According to r²SCAN, orthorhombic intermetallic SrAu3Ga3 [Pmmn] has a CIELAB lightness L* of 82, a CIELAB red-green coordinate a* of 4, a color parameter b* of 4 and a C* of 6.
According to r²SCAN+rVV10, an orthorhombic Ga (001)/orthorhombic CaSO4 (001) stack (remark: this method failed a lab check: work of separation) has an interfacial work of separation of 0.27 J m⁻².